DFT results

At the r²SCAN+rVV10 level, the Ag(111)/Mg$_2$Sn(111) interface shows a shortest nearest-neighbour distance across the interface of 2.72 Å and an interface dipole (ID) of 1.52 eV. At the HSE06 level, LiTiRhPb (F$\bar{4}$3m, cubic) ([001] axis strained uniaxially by +0.5%) shows a calculated E$_g$^dir of 1.966 eV. At the HSE06 level, a random alloy of HfO1.875Se0.125 (P21/c) shows a calculated electronic band gap E$_g$ with SOC included of 3.90 eV. At the HSE06 level, ZnPdO$_3$ (R$\bar{3}$, rhombohedral) shows an average volume per atom of 11 Å^3/atom.